Calculated properties

Hf₂V₂C₃ [I4/mmm] by SevenNet-0 (machine-learned potential) → unit cell volume (14 atoms) 170.5 Å³
Zr₂NiAl₃ [R3̄m] by r²SCAN → unit cell volume (hexagonal axes) 298.6 Å³, number of atoms in the cell 18
AuCdSn2 [P-3m1] by PBEsol → volume of the conventional unit cell (Z = 1) 97.84 Å³, volume per atom 24.46 Å³
MgNi [R3̄m] by r²SCAN → unit cell volume (hexagonal axes) 257.4 Å³, number of atoms in the cell 18, volume per atom 14.30 Å³